Calculated properties

Calculations on Au$_2$CoIrSc$_4$ in R$\bar{3}$m with MACE-MPA-0 (machine-learned potential) yield a G$_{VRH}$ of 35.29 GPa, a Hill Young's modulus E$_H$ of 95.82 GPa, a C$_{11}$ of 164.7 GPa, a C$_{12}$ of 91.04 GPa, a C$_{13}$ of 81.68 GPa and a C$_{33}$ of 170.4 GPa.

With r²SCAN+SOC, we obtain for Al$_4$Ta$_2$Hf in I4/mmm a formation energy per atom of -0.37 eV per atom.

With r²SCAN shifted to the HSE06 gap, we obtain for ZrSmF$_7$ in P2$_1$/c a refractive index n for 589 nm light polarised at 5° to the c axis of 1.49, a real part of the refractive index for E ∥ b at 589 nm of 1.49 and a refractive index at 589 nm nearly normal to the bc plane of 1.50.

Calculations on a Hg dopant on a Na site in TlNaO$_2$ in P6$_3$/mmc (1 in 8) with DFT (r2SCAN) yield a length of lattice vector a of 3.367 angstrom, a lattice constant c of 11.31 angstrom, a ⟨d⟩ from the doped site to its 6 NNs of 2.485 angstrom and a relative change in mean atomic volume of 1.562 %.

Calculations on FeCo2Si2 in Pmma with MACE-MPA-0 (machine-learned potential) yield a max. Γ phonon freq. (computed cell) of 395.3 cm-1.

Calculations on InLi$_3$SiTeSe$_4$ in P2$_1$ with DFT (r2SCAN) yield a modulus of rigidity of 13 GPa and a Young modulus of 35 GPa.

Calculations on Ag$_6$P$_2$O$_6$SeS in R3 with DFT-PBEsol (remark: doubtful) yield an ε$_s$ of 11.0.

Calculations on a vacant N site in C$_{18}$H$_{18}$Br$_2$N$_2$ in P2$_1$/c (in equilibrium with the phases into which the crystal would decompose) with r²SCAN+rVV10 with HSE06 band edges (remark: Its formation energy is below zero at every Fermi level, so either the crystal takes up this defect in bulk, or a competing phase that would limit it isn't listed) yield an E$_{form}$ at the VBM (q = +1) of -1.47 eV, an E$_{form}$ at the VBM (q = 0) of -0.46 eV and an E$_{form}$ at the VBM (q = -1) of 3.60 eV.

Calculations on SiCl$_3$ in R$\bar{3}$ (at 0.5 GPa) with HSE06+BSE yield an electron–hole binding energy of the lowest direct excitonic state of 1.924 eV, a lowest bright exciton energy of 4.591 eV, a strong optical absorption onset E$_{onset}$ at 10 μm⁻¹ of 4.737 eV, a reflectivity at 589 nm of 8.233 % and a real part of the complex refractive index at 589 nm of 1.805.

Calculations on Ta4MnCo in I422 with DFT (r2SCAN) yield a main component V$_{zz}$ of the EFG tensor at Ta of 9.39 ×10²¹ V/m², a Ta-site field-gradient asymmetry parameter of 0.18, an abs(C$_Q$) for Ta of 720 MHz, a highest Ta NQR frequency of 154 MHz, a main component V$_{zz}$ of the EFG tensor at Mn of -1.13 ×10²¹ V/m² and a Mn-site field-gradient asymmetry parameter of 0.00.

With DFT (r2SCAN), we obtain for IrV2O6 in P42/mnm a mass per unit volume of 7.18 g/cc, a decomposition energy (negative if stable) of 31 meV/atom, a cohesive energy of the solid of 5.78 eV per atom and a DOS(E$_F$) of 0.11 per eV per atom.

Calculations on In$_4$Ni$_4$La$_3$ in Immm with DFT (r2SCAN) yield an average La Bader charge of 1.33 e, an average Ni Bader charge of -0.85 e and an average In Bader charge of -0.15 e.

With DFT (r2SCAN), we obtain for B20 chromium monosilicide (-1.5% biaxial strain in the (110) plane) an average in-plane stress (tensile positive) of -7.110 GPa.

With DFT-PBEsol, we obtain for Ni$_{12}$Pt$_2$MoCr in Cmmm a magnetic moment of 0.06 μ_B/atom.

With r²SCAN+rVV10 shifted to the HSE06 gap, we obtain for MgCu$_2$Br$_4$ in I$\bar{4}$2m a real part of the refractive index at 589 nm with the electric field perpendicular to c of 1.98 and a real part of the refractive index for E ∥ c at 589 nm of 1.95.

Calculations on Mo$_3$TaC$_2$N$_2$ in P$\bar{6}$m2 with r²SCAN+SOC yield a cell volume per atom of 10.4 Å³ per atom.

Calculations on the Bi(0001)–single-layer phosphorene interface with r²SCAN+rVV10 yield a work of separation without relaxation of 0.355 J m⁻², an interfacial separation d$_{int}$ of 3.24 angstrom, a work function Φ of the contact of 4.13 eV and a vacuum-level shift ΔE$_{vac}$ upon sheet adsorption of 0.369 eV.

With DFT (r2SCAN), we obtain for CaO$_3$ in Aea2 a switching energy barrier ΔE (upper limit) of 374 meV/atom, an upper bound on the polar well depth of 256 meV/atom, an upper limit on the intrinsic ferroelectric switching field E$_{sw}$ of 211 MV/cm and an energy difference ΔE (non-polar reference minus polar structure) of 374 meV/atom.

In experiments on AlNaSi2O6 (C2/c), the static permittivity is 10 (jadeite, 298 K). With DFT (r2SCAN), we obtain for AlNaSi$_2$O$_6$ jadeite an ε$_s$ of 7.1.

With DFT (r2SCAN), we obtain for Na2EuIO6 in P21/c a b-axis electron effective mass of 7.1 m_0, an electron mass 5° off the a-axis of 12 m_0 and an electron effective mass at 5° from the normal to the ab plane of 45 m_0.

Calculations on a neutral vacant P site in Sr$_{10}$P$_6$O$_{24}$S in P$\bar{3}$ (P-rich) with DFT (r2SCAN) yield a defect formation enthalpy ΔH$_f$ of 13.17 eV.

With DFT (r2SCAN), we obtain for Nd$_2$O$_4$ in C2/m a Nd a-axis RMS displacement at 298 K of 0.065 angstrom, an RMS atomic displacement (Nd, b axis, 298 K) of 0.065 angstrom, an rms displacement of Nd along c at 298 K of 0.065 angstrom, an O a-axis RMS displacement at 298 K of 0.080 angstrom, an RMS atomic displacement (O, b axis, 298 K) of 0.082 angstrom and an rms displacement of O along c at 298 K of 0.081 angstrom.

With PBE0, we obtain for a complex of a Hf dopant on a La site and a Si dopant on a La site in hexagonal lanthanum oxide in P$\bar{3}$m1 a pair binding energy ((Hf$_{\mathrm{La}}$–Si$_{\mathrm{La}}$) (q = +2) from Hf$_{\mathrm{La}}$ (q = +1) + Si$_{\mathrm{La}}$ (q = +1), energy cost of separating the pair) of 0.35 eV.

Calculations on BiSr$_4$Te$_2$Br in I4/mmm with hybrid DFT (HSE06) yield a calculated smallest direct gap of 1.666 eV.

Calculations on Al$_6$MnSi$_2$ in P$\bar{6}$2m with HISS (remark: without LO-TO splitting) yield a highest-frequency Γ mode without LO–TO splitting of 371 cm-1.

With r²SCAN+rVV10, we obtain for ordered WTe$_{0.5}$Se$_{1.5}$ in Pm a formation energy per atom of -0.45 eV per atom.

Calculations on double perovskite ErBa$_2$SbO$_6$ with LDA+U yield a largest local spin magnetic moment μ$_{spin}$ of 2.937 μ_B.

Calculations on Cu2NiSnSe4 in C2 with DFT (r2SCAN) yield a largest magnetic moment from the spin density integrated over an atomic sphere of 1.18 μ_B.

With DFT (r2SCAN), we obtain for SnPtGe in P2$_1$/c a formation energy per atom of -0.39 eV per atom.

With DFT (r2SCAN), we obtain for GdRbO$_2$ in R$\bar{3}$m a paramagnetic Curie temperature θ$_p$ of -24 K.

Calculations on LiMnPO$_4$·H$_2$O in Pna2$_1$ with r²SCAN+U yield an energy above the convex hull of 33 meV/atom and a mass per unit volume of 2.57 g/cc.

Calculations on ZrGaLiCl$_6$ in P$\bar{3}$1c with r²SCAN+rVV10 yield an energy above the convex hull of 36 meV/atom, a cohesive energy of the solid of 3.91 eV per atom and a mass per unit volume of 2.76 g/cc.